Ge$_{3}$SiO$_{8}$ (Pmmm, No. 47); rigid-ion Morse (force field); unit cell volume 109.7 Å³; number of formula units Z 1
ordered Mg$_{0.5}$Hg$_{0.5}$ (Pm$\bar{3}$m, No. 221); r2SCAN; unit cell volume 41.08 Å³; number of atoms in the cell 2
Nb$_{2}$Se$_{3}$ (P2$_{1}$/m, No. 11); r2SCAN; unit cell volume (Z = 2) 206.5 Å³
CdFe$_{2}$O$_{4}$ (cadmium ferrite) (R3m, No. 160); r2SCAN+U; unit cell volume (hexagonal axes, Z = 6) 497.7 Å³; volume per atom 11.85 Å³
RhPt$_{3}$ (Pm$\bar{3}$m, No. 221); LDA; unit cell volume (4 atoms) 57.39 Å³; volume per atom 14.35 Å³
AlGaSb2 (P-4m2); optB88-vdW; unit cell volume 121.1 Å³; number of formula units Z 1; volume per atom 30.28 Å³
Sn$_{4}$Au$_{4}$Sc (P3m1, No. 156); r2SCAN; unit cell volume 206.1 Å³; number of formula units Z 1
LiNdS2 (I41/amd); r2SCAN+rVV10; unit cell volume (Z = 4) 357.1 Å³; volume per atom 22.32 Å³
IrY$_{2}$Si (Amm2, No. 38); r2SCAN; unit cell volume 175.9 Å³; number of atoms in the cell 8; volume per atom 21.99 Å³
CaCu2O3 (Pmmn); PBEsol; unit cell volume (12 atoms) 145.3 Å³; volume per atom 12.10 Å³
LiOH·4H$_{2}$O (P1, No. 1); r2SCAN+D4; unit cell volume (15 atoms) 100.8 Å³
Ti2ZnB2 (Cmmm); r2SCAN; unit cell volume 111.3 Å³; number of formula units Z 2; volume per atom 11.13 Å³
HgBaSbH (P4/nmm, No. 129); r2SCAN+rVV10; unit cell volume (8 atoms) 196.5 Å³
W$_{3}$Ti$_{2}$CN$_{4}$ (P3m1, No. 156); r2SCAN+rVV10; unit cell volume 99.83 Å³; number of atoms in the cell 10
TiCu$_{4}$S$_{4}$ (I$\bar{4}$2m, No. 121); r2SCAN+SOC; unit cell volume (Z = 2) 309.2 Å³; volume per atom 17.18 Å³
SnAu$_{3}$Sb$_{2}$ (I4/mmm, No. 139); SG4; unit cell volume 268.7 Å³; number of formula units Z 2
Sc$_{2}$Ag$_{2}$CdMgTe$_{6}$ (P1, No. 1); MS0; unit cell volume 408.1 Å³; number of atoms in the cell 12; volume per atom 34.00 Å³
CdMgTe$_{2}$ (I$\bar{4}$2d, No. 122); LDA; unit cell volume 528.3 Å³; number of formula units Z 4
Ru$_{2}$InYO$_{7}$ (Imma, No. 74); HSE06 (remark: not the ground state); unit cell volume (Z = 4) 505.9 Å³
Sc$_{4}$P$_{3}$Se (Cmmm, No. 65); r2SCAN; unit cell volume 306.2 Å³; number of atoms in the cell 16
Al$_{3}$NiTi$_{2}$ (Pmm2, No. 25); MACE-MPA-0 (machine-learned potential); unit cell volume (12 atoms) 179.3 Å³; volume per atom 14.94 Å³
Ti2ZrMoS8 (P2/m); rVV10; unit cell volume 241.5 Å³; number of formula units Z 1
BiMgRaSb (P4/nmm, No. 129); r2SCAN+rVV10; unit cell volume (Z = 2) 279.0 Å³; volume per atom 34.87 Å³
Ag$_{3}$Cu$_{3}$Mo$_{2}$ (Amm2, No. 38); r2SCAN+SOC; unit cell volume 238.6 Å³; number of atoms in the cell 16